| Formula | Symmetry | Case | Functional | Result |
|---|---|---|---|---|
| monoclinic ordered K<sub>0.4</sub>Li<sub>0.6</sub>I | No. 12 | Zn on the Li site (Zn<sub>Li</sub>) (4-fold site), 1/9 substitution | PBEsol+D3(BJ) | net spin magnetisation per cell 1 μB; largest local magnetic moment (spin contribution) 0.325 μB |
| monoclinic FeGa<sub>2</sub>Cl<sub>6</sub> | No. 15 | - | r²SCAN+U+rVV10 | occupied Cl 3p band center relative to the valence band maximum -3.16 eV |